DFT-r2SCAN run on BLiRh₃ (#221) finished: theoretical density = 8.22 g/cm³, energy relative to competing phases = 235 meV atom⁻¹, energy of cohesion = 4.95 eV/atom, Fermi-level density of states = 0.88 per eV per atom
DFT-r2SCAN run on CrHf₂LiN₄ (#119) finished: theoretical density = 9.36 g/cm³, energy relative to competing phases = 98 meV atom⁻¹, energy of cohesion = 6.07 eV/atom
DFT-r2SCAN run on Al₃PSe₃ (#31) finished: theoretical density = 3.49 g/cm³, energy of cohesion = 4.00 eV/atom
DFT-r2SCAN run on L21 Au₂InZr finished: theoretical density = 12.84 g/cm³, energy relative to competing phases = 29 meV atom⁻¹, energy of cohesion = 4.26 eV/atom, Fermi-level density of states = 0.31 per eV per atom
r²SCAN+rVV10 run on BaHgSiTe₄ (#82) finished: theoretical density = 5.86 g/cm³, energy of cohesion = 3.25 eV/atom
r²SCAN+rVV10 run on As₃Gd₄NaS₂ (#166) finished: theoretical density = 6.39 g/cm³, energy relative to competing phases = 42 meV atom⁻¹, energy of cohesion = 5.22 eV/atom, Fermi-level density of states = 0.03 per eV per atom
r²SCAN+rVV10 run on Cl₈Sr₂Zr (#14) finished: theoretical density = 2.90 g/cm³, energy relative to competing phases = 51 meV atom⁻¹, energy of cohesion = 4.38 eV/atom
r²SCAN+rVV10 run on As₂Au₃Cs₃ (#166) finished: theoretical density = 7.32 g/cm³, energy of cohesion = 3.08 eV/atom
DFT-r2SCAN run on Ba₂HgPt (#225) finished: theoretical density = 8.87 g/cm³, energy relative to competing phases = 112 meV atom⁻¹, energy of cohesion = 3.19 eV/atom, Fermi-level density of states = 0.82 per eV per atom
DFT-r2SCAN run on LiNiPO4 (Cmcm) finished: theoretical density = 4.01 g/cm³, energy of cohesion = 5.17 eV/atom
DFT-r2SCAN run on GaLa₃ (#194) finished: theoretical density = 6.69 g/cm³, energy relative to competing phases = 23 meV atom⁻¹, Fermi-level density of states = 1.17 per eV per atom
r²SCAN+rVV10 run on KP₂ (#63) finished: theoretical density = 1.90 g/cm³, energy relative to competing phases = 86 meV atom⁻¹, energy of cohesion = 3.10 eV/atom, Fermi-level density of states = 0.17 per eV per atom
DFT-r2SCAN run on V2CoB2H (P4/mbm) finished: theoretical density = 6.37 g/cm³, energy relative to competing phases = 56 meV atom⁻¹, energy of cohesion = 5.35 eV/atom, Fermi-level density of states = 0.35 per eV per atom
DFT-r2SCAN run on Hf6RuBe22 (Fm-3m) finished: theoretical density = 7.17 g/cm³, energy of cohesion = 4.66 eV/atom, Fermi-level density of states = 0.44 per eV per atom
DFT-r2SCAN run on SrFeO2F (Imma) finished: theoretical density = 5.25 g/cm³, energy relative to competing phases = 123 meV atom⁻¹, energy of cohesion = 5.25 eV/atom
DFT-r2SCAN run on Co₉In₂Lu₃ (#65) finished: theoretical density = 9.73 g/cm³, energy relative to competing phases = 9 meV atom⁻¹, energy of cohesion = 4.51 eV/atom, Fermi-level density of states = 0.71 per eV per atom
r²SCAN+rVV10 run on MnSe (P4/nmm) finished: theoretical density = 4.80 g/cm³, energy of cohesion = 3.96 eV/atom; vs experiment: MnSe (cubic, Fm-3m): density 5.45 g/cm³ (298 K); MnSe (α, Fm-3m): cohesive energy 697.5 kJ/mol (298 K, mass spectrometry)
DFT-PBEsol run on Be₂CuPt (#123) finished: theoretical density = 10.95 g/cm³, Fermi-level density of states = 0.31 per eV per atom
DFT-r2SCAN run on LiMn2RuO6 (R3) finished: theoretical density = 5.35 g/cm³, energy relative to competing phases = 43 meV atom⁻¹, energy of cohesion = 4.96 eV/atom
r²SCAN+U run on AlF₆Ni (#2) finished: theoretical density = 3.92 g/cm³, energy relative to competing phases = 52 meV atom⁻¹
DFT-r2SCAN run on Rb3CrN3 (P-1) finished: theoretical density = 3.76 g/cm³, energy relative to competing phases = 6 meV atom⁻¹, energy of cohesion = 3.23 eV/atom
DFT-PBEsol run on BeK₄Sb₂ (#166) finished: theoretical density = 2.456 g/cm³, mean nearest-neighbour distance = 2.998 Å, length of lattice vector a = 5.880 Å, cell parameter along the c axis = 27.70 Å, d_avg (Sb site to first-shell neighbours) = 2.274 Å
r²SCAN+rVV10 run on Lu2MgSe4 (P4122) finished: theoretical density = 6.63 g/cm³, energy of cohesion = 5.01 eV/atom
r²SCAN+rVV10 run on Al₃AsO₆ (#147) finished: theoretical density = 4.03 g/cm³, energy relative to competing phases = 16 meV atom⁻¹, energy of cohesion = 5.98 eV/atom